Calculated properties

Q: What does r2SCAN meta-GGA give for Co2Ni3Si10 in Immm, No. 71?
A: The d_max from Si to its first coordination shell is 2.676 Å.

Task: estimate the HSE06 with spin-orbit coupling result for RbAgHfTe3 in P2_1/m, No. 11.
Answer: minimum direct gap minus fundamental gap from HSE06 with spin-orbit coupling 0.04 eV and HSE06 band gap reduction due to spin-orbit coupling 0.16 eV

Q: What does r2SCAN+rVV10 with HSE06 band edges give for Te on the Cd site in ordered Hg0.125Cd0.875Te in F-43m, No. 216 (Wyckoff site 24g, x = 0.0, y = 0.25, z = 0.25) (remark: further charges may be stable)?
A: The no-phonon line energy for electron trapping by the defect in charge state +1 is 0.85 eV, the relaxation energy for electron capture in charge state +1 is 0.32 eV, the average phonon energy ⟨ħω⟩ for electron trapping at a defect of charge +1 is 14 meV, the Huang–Rhys factor (lower bound) for electron capture in the +1 charge state is 23.1, the classical activation energy for non-radiative electron capture by a centre of charge +1 is 0.21 eV and the luminescence band maximum for radiative capture of an electron by the defect with charge +1 is 0.53 eV.

Task: estimate the r2SCAN+rVV10 result for CHKN4O in P2_1/c, No. 14.
Answer: electron effective mass at 3° from the a axis 1.8 m0, electron effective mass along the b axis 9.8 m0 and electron effective mass in a direction tilted 3 degrees from the perpendicular to the ab plane 20 m0

Q: What does r2SCAN+rVV10 give for WC(10-10)/Cu3TaTe4(110)?
A: The shortest nearest-neighbor distance across the interface is 2.02 Å and the potential step due to the interface dipole is 1.17 eV.

Task: estimate the r2SCAN+rVV10 result for amorphous zirconium lanthanum oxide (Zr0.9La0.1O1.95) (remark: a learned potential made the glass).
Answer: minimum thermal conductivity at 300 K (Cahill-Pohl model) 1.0 W/m·K, high-temperature limit of the Cahill-Pohl minimum thermal conductivity 1.2 W/m·K, longitudinal sound speed cL 5.90 km s⁻¹ and shear-wave velocity VS 2.93 km s⁻¹

Q: What does r2SCAN+rVV10 give for AgIn5Se4S4 in P-42m, No. 111 (600 K)?
A: The frequency ω at which the normalized cumulative κL reaches 50% is 27 cm-1 and the frequency ω at which the normalized cumulative κL reaches 90% is 74 cm-1.

Q: What does r2SCAN meta-GGA give for CaAgGe2 in P2_1/m, No. 11?
A: The dNN(Ge–Ge) is 2.45 Å, the NN Ag–Ge separation is 2.63 Å and the NN Ca–Ge separation is 3.00 Å.